First-principles data

r²SCAN+SOC gives hexagonal Hf₅TiS₆ (space group P-62m) a calculated E_gap of 0.00 eV. r²SCAN+U predicts that NiCr3O6 (space group P-1) has a calculated E_gap of 0.31 eV. LC-ωPBE predicts that pyrochlore yttrium dititanate (space group Fd-3m) (at the r²SCAN equilibrium geometry) has a calculated E_gap of 9.77 eV. LDA gives trigonal Hg₃Zn₃S₄Se₂ (space group P3m1) (+0.75% [11-20] uniaxial strain) a calculated E_gap of 0.00 eV. r²SCAN gives Ca6In2O (space group Fm-3m) a calculated E_gap of 0.00 eV. HSEsol predicts that monoclinic C₆N₄ (TCNE) (space group P2₁/c) has a calculated E_gap of 3.01 eV. GGA-PBEsol predicts that rhombohedral Be₂Mg₃Se₂Te₃ (space group R3m) (under biaxial strain of +2% in the (0001) plane, other dimensions fixed) has a calculated E_gap of 1.36 eV. PBEsol+D3(BJ) predicts that monoclinic Ba₃SrCu₄O₈ (space group Cm) (under biaxial strain of +3% in the (010) plane) has a calculated E_gap of 0.00 eV.